Computed values

With HSE12, we obtain for the (110) surface of Nb3Ir4Zn (P4/mmm) (8.1 Å film) (remark: doubtful: it includes the strain energy of another functional's geometry) a surface energy of 2.89 J/m². Calculations on BaRhZnGa (R3m) with r2SCAN yield a field gradient Vzz (Ba) of -16.2 ×10²¹ V/m², a field gradient's asymmetry (Ba) of 0.00, a quadrupole coupling size (Ba) of 92.4 MHz, a highest NQR line (Ba) of 46.2 MHz, a field gradient Vzz (Rh) of 9.14 ×10²¹ V/m² and a field gradient's asymmetry (Rh) of 0.00. Calculations on TiF4 (P21/c) with r2SCAN+rVV10 yield a vibrational free energy (50 K) of 60 meV/atom, a vibrational free energy (100 K) of 58 meV/atom, a vibrational free energy (200 K) of 46 meV/atom, a vibrational free energy (298 K) of 26 meV/atom, a vibrational free energy (600 K) of -71 meV/atom and a vibrational free energy (1000 K) of -257 meV/atom. Calculations on LaNiCuP2 (I-4m2) with r2SCAN yield a bulk modulus of 108 GPa.